Q: What does r2SCAN0 give for Rb2NaCrI6 [P-3m1]?
A: The computed E_g is 2.8 eV.

Task: estimate the r²SCAN result for Ir2PdSr4O9 [P1, No. 1].
Answer: energy above the ground-state hull 9 meV atom⁻¹, cohesive energy per atom 5.20 eV atom⁻¹, calculated density 7.37 g/cm^3 and energy of formation including the spin-orbit interaction -2.023 eV atom⁻¹

Task: estimate the WC result for GeSi3 [P3m1] (-1.2% biaxial strain in the (0001) plane).
Answer: cell volume per atom 20 Å^3/atom

Q: What does r²SCAN give for La4CoGe2 [P21/m]?
A: The number of electrons in occupied 5d states per La atom is 2.2, the occupied La 5d band centre relative to E_F is -1.70 eV, the number of electrons in occupied 4f states per La atom is 0.2, the occupied La 4f band centre relative to E_F is -1.39 eV, the number of electrons in occupied 3d states per Co atom is 7.9 and the occupied Co 3d band centre relative to E_F is -1.97 eV.

Task: estimate the r2SCAN+rVV10 result for cubic NaCl(100) on a tetragonal Ag2ZnSnS4(110) substrate, fit 2.
Answer: W_sep 0.212 J/m^2, closest atomic contact across the interface 2.62 Å and dipole potential step across the interface -1.00 eV

Q: What does SCAN give for InCuAg2 [P4/mmm, No. 123]?
A: The computed E_g is 0.0 eV.

Task: estimate the G0W0+BSE result for K2ZrTiO6 [Cm] (+0.8% uniaxial strain along [100]).
Answer: binding energy of the first direct exciton 1.005 eV, energy of the lowest optically active exciton 3.576 eV and n_BSE(589 nm) 2.018

Q: What does r²SCAN give for La2PN [P2/c, No. 13] (300 K)?
A: The lattice thermal conductivity κ_L of an individual 100 nm crystallite along the a axis is 1.8 W/mK, the b-axis lattice thermal conductivity of a single 100 nm grain is 1.5 W/mK and the c-axis lattice thermal conductivity of a single 100 nm grain is 3.0 W/mK.